Computed values

r²SCAN+rVV10 run on Ge₂S₅ (P-1), 300 K finished: lattice thermal conductivity (a) = 1.3 W/(m K), lattice thermal conductivity (b) = 0.73 W/(m K), lattice thermal conductivity (c) = 0.79 W/(m K)